First-principles data

[GGA-PBEsol] K3BiO4 (space group P-1), neutral K vacancy (VK) (site 1 of 3), calculated in a cell of 32 atoms: total magnetization of the cell = 1 μ_B, highest spin moment of any atom = 0.193 μ_B
[r²SCAN] CaIrN (space group P42/mmc): average QTAIM atomic volume of Ca = 12.5 Å3, average QTAIM atomic volume of Ir = 24.9 Å3, average QTAIM atomic volume of N = 12.3 Å3
[BEEF-vdW] Cu3Ag (space group Pmmn): N(E) within ~0.2 eV of EF = 0.327 states/eV per atom
[r²SCAN] CaSiO3 (space group C2/c): energy above hull (E_hull) = 41 meV/atom, cohesion energy = 6.29 eV/atom, mass per unit volume = 3.09 g/cm^3; vs measured: CaSiO3 (wollastonite, P-1): density 2.909 g/cm³ (at STP)
[r²SCAN] MnPd14Ge (space group Amm2): total magnetic moment per atom = 0.00 μB/atom
[GGA-PBEsol] SrCo2Ga2 (space group Fddd): G_Hill = 26.64 GPa, aggregate Young's modulus Y (VRH) = 72.14 GPa, isotropic Poisson ratio (VRH) = 0.354, longitudinal wave velocity of the polycrystalline aggregate = 4.268 km s⁻¹, polycrystalline shear wave velocity = 2.030 km s⁻¹, θD from the mean sound velocity = 260.8 K
[r²SCAN] Mg(NO3)2 (space group Pa-3): bulk-to-shear modulus ratio = 3.22, longitudinal speed of sound = 5.12 km s⁻¹, shear wave velocity = 2.40 km s⁻¹, average elastic wave velocity vm = 2.70 km s⁻¹, Debye temp. = 352 K, κ_min = 1.1 W/mK
[r2SCAN+rVV10] BeSiN2 (space group P-42c), (110)-oriented surface: surface energy σ = 2.96 J/m2
[GGA-PBEsol] GeSi5C5Sn (space group P3m1), at p = 10 GPa: lowest zone-center optical phonon frequency (negative if imaginary) = 57.93 cm^-1
[r²SCAN] MgLaCuAu (space group R3m): electron-phonon resistivity at 300 K = 25.5 μΩ-cm
[r2SCAN+rVV10] LiHf4Te8 (space group C2/m): lowest plasma energy ħω_p over all polarisations = 0.97 eV, second-highest principal plasma energy divided by the highest = 1, solar absorptivity of a planar surface = 62 %, T_vis (daylight, 200 nm thick film) = 0.00 %, plasmonic figure of merit −ε′/ε″ at 555 nm = 0.00, reflectance at 555 nm = 40 %
[the study of a defect in HSE06 (with r2SCAN+rVV10's lattice and size correction)] Ca4Bi2Al8Te13 (space group I-4), Br on the Te site (BrTe): bromine donor binding energy below the conduction band edge with the HSE06 hybrid functional = 0.69 eV, HSE06 defect acceptor level above the VBM = 1.39 eV, HSE06 energy separation between the deepest defect level and the nearest band edge = 0.69 eV
[r²SCAN] Ca3ThPu2N6 (space group C2/m): electric field gradient Vzz at Th = 33.0 ×10²¹ V/m², asymmetry parameter of the electric field gradient at Th = 0.18, magnitude of the Th quadrupole coupling constant = 2479 MHz, highest Th NQR frequency = 739 MHz
[HSE06 + SOC] CuGa3As2Te2 (space group P-4m2): intrinsic conductivity per unit relaxation time (σ/τ) at T = 600 K = 0.0012 ×10¹⁸ per Ω m s, intrinsic conductivity per unit relaxation time (σ/τ) at T = 900 K = 0.037 ×10¹⁸ per Ω m s
[r2SCAN+rVV10] pyrite-type CdS2, (210)-oriented surface: surface energy σ = 0.63 J/m2
[r2SCAN+rVV10] Th3Bi4 (space group I-43d) (remark: may be too low, without LO-TO splitting): upper limit of the phonon spectrum = 123 cm^-1
[HSE] cubic Y2O3, Si-Si pair (SiY–SiY): pairing energy for (Si_Y–Si_Y)^{+3} formed from Si_Y^{+1} + Si_Y^{+2} (energy cost of separating the pair) = 0.55 eV, pairing energy for (Si_Y–Si_Y)^{+2} formed from Si_Y^{+1} + Si_Y^{+1} (energy cost of separating the pair) = 0.68 eV
[r²SCAN] NbSn (space group P213): reflectance trough wavelength = 480 nm, minimum reflectance of the dip = 43 %
[r²SCAN] Zr6FeAl2 (space group P-62m), Al 2p core level, reference: aluminium, in space group 225: EB referred to the Fermi level = 71.24 eV, binding energy shift ΔEB = -1.46 eV, ΔBE (initial-state contribution) = -1.53 eV, screening contribution to the core-level shift = 0.07 eV
[r2SCAN+rVV10] CsGdSiS4 (space group P212121): AFM ordering temperature (TN) = 0.16 K, molecular-field ordering temperature = 1.2 K, paramagnetic Curie–Weiss temperature = -0.88 K, bandwidth of the spin-wave dispersion = 0.11 meV, spin-wave velocity vsw (maximum) = 0.023 km s⁻¹
[r²SCAN] HoCuP2 (space group P4/nmm): Ho 5d orbital occupancy per atom = 2.3, Cu 3d orbital occupancy per atom = 9.7, centre of gravity of the occupied Cu 3d states with respect to the Fermi energy = -3.38 eV, P 3p orbital occupancy per atom = 3.7, centre of gravity of the occupied P 3p states with respect to the Fermi energy = -3.52 eV
[r2SCAN+rVV10] P4/mbm V3B2(100) on P63/mmc Sr(10-11): separation work = 1.89 J/m2, minimum distance across the interface d_min = 2.73 angstrom, ΔΦ (film relative to the substrate) = 1.61 eV
[r2SCAN+rVV10 with HSE06 band edges] zirconium trisulfide (001) covered by Bi4Se3(0001) (remark: this method failed a lab check: a barrier's change between two metals on one substrate): Schottky barrier height for electrons = 0.14 eV, Schottky barrier height for holes = 1.83 eV
[r²SCAN] Lu2MgGe2 (space group P4/mbm): R at λ = 450 nm = 49 %, R at λ = 550 nm = 50 %, R at λ = 633 nm = 48 %, R at λ = 650 nm = 48 %
[r²SCAN] AuFe2Zn (space group P4/mmm): lowest zone-center optical phonon frequency (negative if imaginary) = 118.1 cm^-1
[r²SCAN] Ba7Al4Ge9 (space group Fmm2): Ba 5p orbital occupancy per atom = 6.0, centre of gravity of the occupied Ba 5p states with respect to the Fermi energy = -13.93 eV, Al 3p orbital occupancy per atom = 2.3, centre of gravity of the occupied Al 3p states with respect to the Fermi energy = -3.72 eV, Ge 4s orbital occupancy per atom = 1.5, centre of gravity of the occupied Ge 4s states with respect to the Fermi energy = -8.34 eV
[r2SCAN with HSE06 band edges] Ca(OH)Cl (space group P63mc), Mn on the Ca site (MnCa): emission bandwidth at 300 K for electron capture by a center of charge +1 = 0.78 eV
[GGA-PBEsol] Hf2Ni3Cu3 (space group R32): atomic volume = 13.2 A^3/atom
[r²SCAN] Ga3AlN3P (space group R3m), -1.5% biaxial strain parallel to (0001): atomic volume = 12.9 A^3/atom
[r2SCAN+rVV10] AlH2SBr3 (space group Pmn21): atomic volume = 24.2 A^3/atom
[r²SCAN] Nb12MoIn3 (space group Pmmm): R at λ = 450 nm = 57 %, R at λ = 550 nm = 61 %, R at λ = 633 nm = 63 %, R at λ = 650 nm = 64 %
[HSE06, with r2SCAN's spin-orbit correction] K3Na(TeO3)2 (space group P-3): calculated photodiode Eg = 4.55 eV